Simulation summary

Within DFT (r2SCAN), the cesium manganese iridium hydride CsMnIrH$_6$ (P6$_3$22) is found to have a magnetic moment per formula unit of 0.00 μB.
half-Heusler ErPtSb was studied in HSE12 (remark: other calculations of this phase find no net moment), where its magnetic moment per formula unit equals 3.0 μB.